Computed values

monoclinic AlCuPt₂ (No. 10) by EAM (force field) (remark: doubtful: it relaxed to a cell whose proportions differ from the given one's by over 8%) -> unit cell volume 56.17 Å³, number of atoms in the cell 4
Li2CS3 (P21/m) by rVV10 -> unit cell volume (Z = 2) 235.5 Å³, volume per atom 19.62 Å³
cubic CaF₂ (No. 225) by r²SCAN+rVV10 -> cell volume V (Z = 4) 160.1 Å³
orthorhombic Sn₂BaS₅ (No. 56) by r2SCAN -> volume of the unit cell (Z = 4) 838.4 Å³, volume per atom 26.20 Å³
delafossite CoPdO₂ by PBEsol -> unit cell volume (hexagonal axes) 120.9 Å³, number of formula units Z 3, volume per atom 10.07 Å³
tetragonal Pd₅FePt₂ (No. 139) by r2SCAN -> volume of the unit cell (Z = 2) 236.2 Å³, volume per atom 14.76 Å³
tetragonal Bi₂AcNaTe (No. 129) by rev-vdW-DF2 -> unit-cell volume 321.8 Å³, number of formula units Z 2
Sc2GeHfO7 (Cm) by PBEsol -> volume of the unit cell (22 atoms) 294.6 Å³
cubic TlAuTi (No. 216) by r2SCAN -> conventional cell volume 256.7 Å³, number of formula units Z 4, volume per atom 21.39 Å³
tetragonal InPt₆P (No. 123) by PBE -> unit-cell volume 127.4 Å³, number of atoms in the cell 8
hexagonal Hf₆Si₂P (No. 189) by PBEsol -> cell volume (9 atoms) 162.6 Å³, volume per atom 18.07 Å³
A-type La₂O₃ by r2SCAN -> unit cell volume 81.90 Å³, number of formula units Z 1
orthorhombic CoHfSi₂ (No. 71) by PBE -> volume of the unit cell (Z = 12) 671.0 Å³, volume per atom 13.98 Å³
α-Sm (No. 166) by r²SCAN+rVV10 -> volume of the conventional unit cell (hexagonal axes) 302.8 Å³, number of atoms in the cell 9
monoclinic Ag₃CsS₂ (No. 12) by PBEsol -> unit cell volume (Z = 4) 555.1 Å³
L12 Pt₃Cr by r2SCAN -> unit cell volume 59.12 Å³, number of formula units Z 1